First-principles data

* L12 scandium trialuminide (Pm3̄m), v_Al (q = 0), μ_Al at the Al-rich limit: r2SCAN unrelaxed formation energy 1.56 eV, change of net moment 0.0 μB
* Mn5Sn2Si (Cmmm): HSE06 computed band gap 0.0 eV
* ordered Cs₁.₅Rb₀.₅CdCl₄ (P3̄m1): r²SCAN+rVV10 hole mass (in the ab plane) 3.3 m_e, hole mass (along c) 12 m_e
* Bi₆HfO₈(PO₄)₂ (C2): r2SCAN strongest Raman line 105 cm-1, strongest Raman line percent of area 10, strongest Raman line efficiency 120 ×10⁻⁹ per cm per sr, total Raman efficiency 1200 ×10⁻⁹ per cm per sr, mean electronic permittivity 4.63
* C₃H₅CuIN₃S (P2₁/c): r²SCAN+rVV10 bulk over shear modulus 2.88, longitudinal sound speed 2.83 km/s, transverse sound speed 1.38 km/s, mean sound speed 1.55 km/s, Debye temperature 195 K, minimum lattice thermal conductivity 0.56 W/(m K)
* Sr₄O₃ (R3̄m): r2SCAN volume 21 Å³ per atom
* Zn2MnTeO6 (C2/c): r²SCAN+U bulk modulus 147 GPa
* Ti₅Sn₂Sb (Pbam): r2SCAN net spin moment (with spin-orbit coupling) 1.16 μB per formula unit